| compound | space group | method | remark | result |
|---|---|---|---|---|
| Cs₂VF₄ | #139 | HSE06 | not the ground state | conventional cell volume (Z = 2) 274.1 Å³ |
| AlSbSeTe2 | R3m | rev-vdW-DF2 | - | conventional cell volume (hexagonal axes) 418.3 Å³; number of formula units Z 3 |
| Sc₃NiAl₃Si₂ | #189 | PET-OMat-S (machine-learned potential) | - | unit cell volume (9 atoms) 149.9 Å³ |
| silicon tetrachloride | #217 | HSE06+D3 | - | cell volume V 366.7 Å³; number of formula units Z 2 |
| VAlC₂ | #156 | LAK | - | unit-cell volume 44.23 Å³; number of formula units Z 1 |
| Sr2Ca2Sb2S | I4/mmm | PBEsol | - | cell volume (14 atoms) 447.6 Å³; volume per atom 31.97 Å³ |
| Co₂Hf₃Ge₄ | #12 | PET-OMat-S (machine-learned potential) | - | unit cell volume 292.6 Å³; number of atoms in the cell 18; volume per atom 16.25 Å³ |
| molybdenum tribromide | #12 | rev-vdW-DF2 | - | unit cell volume 422.7 Å³; number of atoms in the cell 16 |